Calculations on TaVP2O10 [P4mm] with DD-RSH-CAM yield a theoretical band-gap energy of 4.5 eV.
Calculations on a neutral Pb self-interstitial in SrCaPb₂Te₄ [P2/m] (32-atom host supercell, chemical potentials taken from the elemental phases) with PET-MAD-S 1.6 (machine-learned potential) yield a formation enthalpy of 2.5 eV.
With r2SCAN, we obtain for CoPd₅Pt₆ [Immm] a Bader volume averaged over Co sites of 10.0 Å³, a Bader volume averaged over Pd sites of 14.0 Å³ and a Bader volume averaged over Pt sites of 16.4 Å³.
With vdW-DF-cx, we obtain for TiNb₃S₈ [P2/m] an enthalpy of formation of -1.2 eV per atom.
With r2SCAN, we obtain for a neutral Pb vacancy in PbZrO3 [Pbam] (site 4g at 0.2 0.13 0, Pb-rich) a formation enthalpy of 4.4 eV.
With HSE06, we obtain for LiScPb₂O₆ [R3] a theoretical band-gap energy of 2.2 eV.
Calculations on BiTh₄Te₃ [P4/mmm] with r2SCAN+rVV10 yield a mean atomic volume of 29 Å^3/atom.
Calculations on Mn2Co2NiRhGa2 [P-4m2] with r2SCAN yield a wavelength of the dip in reflectivity of 460 nm and a reflectivity at the dip wavelength of 46 %.
Calculations on Ta₄N₃ [Fmmm] with TM yield a theoretical band-gap energy of 0.0 eV.
With r2SCAN, we obtain for Ag2H2P2O7 [Fddd] an E(VB) − E(VB−1) of 0.00 eV.
With Ziman's formula (on r2SCAN's electron-phonon coupling, with PBEsol's spin-orbit correction), we obtain for Ti₅Re₄Al [P4/mmm] a d ln ρ_e-ph/dT at T = 300 K (r2SCAN, SOC-corrected where applicable) of 0.380 % per K.
Calculations on YHfSb [P4/nmm] with r2SCAN+rVV10 yield a mean atomic volume of 25 Å^3/atom.
With HSE06, we obtain for Li substituting for Be in Be₂Ge₂AsP₃ [C2] a (0/-) acceptor level above the valence band of 0.04 eV and a (0/-) acceptor level below the conduction band of 1.45 eV.
Calculations on barium indate (Ba₂In₂O₅) [Pmm2] (300 K) with r2SCAN yield a cubic force at classical thermal amplitudes (% of harmonic) of 18, a four-phonon scattering as a percentage of all scattering of heat-carrying phonons of 11 and a percent of lattice heat conduction due to interband phonon tunneling of 13.
With r2SCAN+rVV10, we obtain for hexagonal BaAg₅(0001) on an AlB2-type ThNi₂(101̄1) substrate a separation work of 2.13 J/m^2, a closest atomic contact across the interface of 2.55 Å and a work function of BaAg₅ minus that of ThNi₂ of 0.74 eV.
Calculations on n-type conduction in BaCdS₂ [Pnma] with r2SCAN with spin–orbit coupling yield a (S²σ/τ)_max at T = 300 K of 2.3 ×10¹⁰ W/(m K² s), a (S²σ/τ)_max at T = 600 K of 6.5 ×10¹⁰ W/(m K² s) and a (S²σ/τ)_max at T = 900 K of 12 ×10¹⁰ W/(m K² s).
Calculations on CuAu₂TaTe₄ [P4̄2m] with HSE06 yield a theoretical band-gap energy of 1.6 eV.
With PBEsol, we obtain for Hf₄GaGe [P4/nbm] ((1,1) superlattice) a mean atomic volume of 19 Å^3/atom.
Calculations on BaNi2As4 [I4/mmm] with r2SCAN yield an ε″ (interband, 3 eV) of 14 and an ε″ (interband, 5 eV) of 7.5.
With r2SCAN, we obtain for Ta2Nb2In [C2/m] a minimum tantalum–niobium bond distance d_min of 2.72 Å and a smallest indium–indium separation d_min of 2.89 Å.
With r2SCAN+rVV10, we obtain for TeSeBr [Cmcm] a normalized first moment of the occupied Br 4p projected density of states about E_F of -2.73 eV.
With r2SCAN+rVV10 with HSE06 band edges, we obtain for Fe(110) on rhombohedral trifluoride-type AlF₃(112̄0) an electron Schottky barrier of 3.39 eV.
Measurements on MgO (Fm-3m) find an exciton binding energy of 145 meV (rocksalt) and a refractive index of 1.736 (mean index). Calculations on rock-salt magnesium oxide with HSE06+BSE yield an E_B of the lowest-lying direct exciton of 0.676 eV, a first bright exciton energy E_X of 6.075 eV and a refractive index n at 589 nm with electron-hole interaction of 1.742.
With r2SCAN, we obtain for LaMgGe₂ [Pnma] a volume-normalized absorption cross section of a small nanosphere in water (400–700 nm) of 11 μm²/μm³ and a volume-normalized absorption cross section of a small nanosphere in water (700–1350 nm) of 5.9 μm²/μm³.
Calculations on Mg2TiAl [P4/mmm] with PBEsol+DMFT yield a largest paramagnetic-state d-shell local moment at long times of 0.462 Bohr magnetons, a largest instantaneous d-shell moment m_inst of 1.815 Bohr magnetons and a quasiparticle mass enhancement factor m*/m_b of 1.399.
Calculations on a ZnSe₁₋ₓTeₓ (x = 0.1875)/Ge heterostructure on a (110) Ge substrate with HSE06 with spin–orbit coupling (remark: this method failed a lab check: barrier for electrons) yield a conduction band discontinuity ΔE_c (positive if higher in Ge) of -0.140 eV.
Calculations on CrB-type ZrNi(010) surface with r2SCAN (remark: on (010), N next to Zr, H to Ni and Zr) yield a r2SCAN activation energy for dissociation of adsorbed NH₃ of 0.67 eV, an E_ads(dissociated NH₃, adjacent fragments, r2SCAN) of -2.28 eV and an E_TS for NH₃ dissociation in r2SCAN of -0.359 eV.
With r2SCAN+rVV10 with HSE06 band edges, we obtain for an orthorhombic SnS(100)/cubic SiGe(110) stack a valence band discontinuity ΔE_v (positive if higher in SnS) of -0.49 eV.
With r2SCAN, we obtain for Y₅PtCu₂ [I4/mcm] an enthalpy of formation of -0.5 eV per atom.
With HSE06, we obtain for As on Si's site next to a vacancy of Si in zinc-blende SiGe [F-43m] (an ordered alloy) (remark: As_Si–v_Si(-3) can rearrange into a lower defect) a total magnetic moment in charge state -3 of 0 Bohr magnetons.
With r2SCAN, we obtain for Al5P3S3 [Pmm2] a specific heat at constant volume at 298 K of 0.699 J g⁻¹ K⁻¹.
Calculations on B substituting for Si in Si₂(CN₂)N₂ [Aea2] (reservoirs: phases into which the host would decompose) with r2SCAN with HSE06 band edges (remark: further charges may be stable) yield a midgap formation energy of 1.18 eV.